r²SCAN predicts that orthorhombic Al₁₃Ga₃ in Amm2 has a C44 of 23.3 GPa, a C55 of 36.5 GPa and a C66 of 34.6 GPa.
r²SCAN gives CaMg2CrN4 in Pmn21 a C44 of 46.1 GPa, a C55 of 72.6 GPa and a C66 of 65.4 GPa.
r²SCAN predicts that rhombohedral TaCuO₃ in R-3 (remark: elastically unstable) has a C11 of 236 GPa, a C12 of 140 GPa, a C13 of 45.0 GPa, a C33 of 105 GPa, a C44 of -7.3 GPa and a C14 of 8.3 GPa.
r2SCAN+U gives tetragonal Ti₂CaO₄ in I4₁/a a C11 of 230 GPa, a C12 of 77.4 GPa, a C13 of 133 GPa, a C33 of 178 GPa, a C44 of 60.6 GPa and a C66 of 9.9 GPa.
r2SCAN+rVV10 predicts that Ba6TeS4 in Cmcm has a C44 of 11.8 GPa, a C55 of 20.3 GPa and a C66 of 30.0 GPa.
r2SCAN+rVV10 and r2SCAN gives monoclinic Cd₂Mg₂Te₃Se in C2 a C44 of 19.7 GPa, a C55 of 12.2 GPa, a C66 of 19.9 GPa, a C15 of -5.8 GPa, a C25 of -0.1 GPa and a C35 of 5.5 GPa.
r2SCAN+rVV10 predicts that monoclinic In₄SiS₄ in Cc has a C11 of 45.9 GPa, a C12 of 11.4 GPa, a C13 of 24.2 GPa, a C22 of 41.4 GPa, a C23 of 12.6 GPa and a C33 of 36.6 GPa.
r²SCAN gives orthorhombic K₂C₂O₄ in Pbam a C11 of 90.0 GPa, a C12 of 29.1 GPa, a C13 of 14.8 GPa, a C22 of 74.5 GPa, a C23 of 15.4 GPa and a C33 of 56.1 GPa.
r2SCAN+rVV10 gives monoclinic AgY₄Te₂Se in P2/m a C44 of 48.9 GPa, a C55 of 48.8 GPa, a C66 of 31.0 GPa, a C15 of -18.7 GPa, a C25 of 25.7 GPa and a C35 of -3.4 GPa.
r2SCAN+rVV10 predicts that C6H8AgN3O2 in P21 has a C44 of 4.3 GPa, a C55 of 23.9 GPa, a C66 of 1.6 GPa, a C15 of -15.8 GPa, a C25 of 1.8 GPa and a C35 of -13.2 GPa.
r²SCAN predicts that triclinic GaAg₂BaF₈ in P-1 has a C45 of -1.7 GPa, a C46 of 10.9 GPa and a C56 of 0.2 GPa.
r2SCAN+rVV10 and r2SCAN gives tetragonal Zn₂GeTe₄ in I-42m a C11 of 51.9 GPa, a C12 of 18.8 GPa, a C13 of 30.1 GPa, a C33 of 53.2 GPa, a C44 of 30.7 GPa and a C66 of 22.5 GPa.
r²SCAN predicts that Mg18Al11 in Cm has a C46 of -0.8 GPa.
r²SCAN predicts that MoMnRh6 in P4/mmm has a C11 of 477 GPa, a C12 of 95.8 GPa, a C13 of 185 GPa, a C33 of 410 GPa, a C44 of 191 GPa and a C66 of 100 GPa.
r²SCAN predicts that Ba2Mg6In3 in P-62m has a C11 of 50.9 GPa, a C12 of 21.6 GPa, a C13 of 22.4 GPa, a C33 of 49.0 GPa and a C44 of 18.7 GPa.
r2SCAN+rVV10 gives triclinic C₁₁H₁₀N₂ in P-1 a C44 of 5.8 GPa, a C55 of 3.3 GPa, a C66 of 7.3 GPa, a C14 of -1.0 GPa, a C15 of -0.7 GPa and a C16 of 0.6 GPa.
r²SCAN predicts that YBi2InO6 in P21/c has a C11 of 214 GPa, a C12 of 95.6 GPa, a C13 of 102 GPa, a C22 of 226 GPa, a C23 of 93.4 GPa and a C33 of 193 GPa.
r²SCAN gives Ni5Ga in Cmmm a C44 of 134 GPa, a C55 of 132 GPa and a C66 of 126 GPa.
r²SCAN predicts that orthorhombic AgRhSr₂ in Amm2 has a C44 of 20.9 GPa, a C55 of 22.8 GPa and a C66 of 21.4 GPa.
r²SCAN gives orthorhombic BiAg₅S₄ in Pmmn a C11 of 65.3 GPa, a C12 of 29.3 GPa, a C13 of 37.9 GPa, a C22 of 49.0 GPa, a C23 of 24.2 GPa and a C33 of 36.1 GPa.
r2SCAN+U+rVV10 predicts that C6H12MnO14P2 in P-1 has a C11 of 40.7 GPa, a C12 of 18.6 GPa, a C13 of 22.4 GPa, a C22 of 71.0 GPa, a C23 of 15.4 GPa and a C33 of 29.4 GPa.
r2SCAN+U gives monoclinic MnFe₃P₄O₁₆ in Pm a C44 of 51.7 GPa, a C55 of 49.7 GPa, a C66 of 32.6 GPa, a C15 of -1.1 GPa, a C25 of -2.9 GPa and a C35 of -0.3 GPa.
r²SCAN predicts that Pd3Pt6Ag in P-3m1 has a C11 of 327 GPa, a C12 of 169 GPa, a C13 of 165 GPa, a C33 of 311 GPa, a C44 of 34.4 GPa and a C14 of -6.0 GPa.
r²SCAN gives monoclinic Ti₂Sc₂C₃ in C2/m a C11 of 312 GPa, a C12 of 77.9 GPa, a C13 of 71.8 GPa, a C22 of 316 GPa, a C23 of 61.1 GPa and a C33 of 311 GPa.
r²SCAN gives tetragonal InPtNi₂ in P4/mmm a C11 of 264 GPa, a C12 of 153 GPa, a C13 of 151 GPa, a C33 of 226 GPa, a C44 of 108 GPa and a C66 of 92.0 GPa.
r²SCAN predicts that orthorhombic PtPdLaCa in Amm2 has a C11 of 95.5 GPa, a C12 of 57.9 GPa, a C13 of 63.4 GPa, a C22 of 89.3 GPa, a C23 of 45.5 GPa and a C33 of 119 GPa.
r2SCAN+rVV10 predicts that Hg(ClO3)(OH) in Pbcm has a C44 of 4.9 GPa, a C55 of 6.9 GPa and a C66 of 13.5 GPa.
r²SCAN predicts that orthorhombic Au₂Ag₃Mg in Cmmm has a C44 of 42.7 GPa, a C55 of 42.5 GPa and a C66 of 49.4 GPa.
r²SCAN gives monoclinic KDy(SO₄)₂·H₂O in P2₁/c a C11 of 84.6 GPa, a C12 of 33.4 GPa, a C13 of 33.1 GPa, a C22 of 39.9 GPa, a C23 of 32.1 GPa and a C33 of 91.2 GPa.
r²SCAN gives monoclinic Cd₅HgO₆ in C2/m a C11 of 203 GPa, a C12 of 116 GPa, a C13 of 114 GPa, a C22 of 210 GPa, a C23 of 115 GPa and a C33 of 208 GPa.
r2SCAN+rVV10 gives triclinic C₂₀H₂₄F₆N₆O₂Si in P-1 a C45 of 0.5 GPa, a C46 of 1.9 GPa and a C56 of 0.7 GPa.
r2SCAN+rVV10 gives triclinic C₂₂H₃₆MnN₆O₁₂ in P-1 a C44 of 8.8 GPa, a C55 of 5.9 GPa, a C66 of 4.6 GPa, a C14 of 0.0 GPa, a C15 of -0.7 GPa and a C16 of -0.2 GPa.